Simulation summary

r2SCAN with HSE06 band edges predicts that Cl vacancy in Ca2(C2O4)Cl2·2H2O in C2/m (in equilibrium with the phases into which the crystal would decompose) (remark: further charges may be stable) has a formation energy with Fermi level at valence band top (charge +1) of -1.28 eV. r2SCAN + spin-orbit coupling gives tetragonal Cu2AuAsSe4 in I-42m (remark: The undoped crystal's own electrons and holes change the coefficient by 10 μV/K or more up to 10²¹ per cm³ at 300 K, up to 10²¹ at 600 K and up to 10²¹ at 900 K, and the second set's often at heavier doping and lower temperature too. Those values hang on the overlap, and on giving electrons and holes the same relaxation time. r2SCAN can close a real gap) a undoped Seebeck coefficient (a, 300 K) of 20 μV/K, a undoped Seebeck coefficient (a, 600 K) of 28 μV/K, a undoped Seebeck coefficient (a, 900 K) of 32 μV/K, a undoped Seebeck coefficient (c, 300 K) of 32 μV/K, a undoped Seebeck coefficient (c, 600 K) of 52 μV/K and a undoped Seebeck coefficient (c, 900 K) of 65 μV/K.